We ran r²SCAN+U ΔSCF, scaled to measurement on CaSrBN<sub>2</sub>Cl (Pnma) and found that its estimated energy of the first Ce³⁺ 4f–5d absorption band is 2.84 eV.